r2SCAN gives tetragonal Ti₂Zn₃ [P4/m, #83] a heat of formation of -0.21 eV atom⁻¹.

r²SCAN+rVV10 gives monoclinic Rb₂TeS₄ [C2/m, #12] a cell volume per atom of 28.8 Å^3/atom.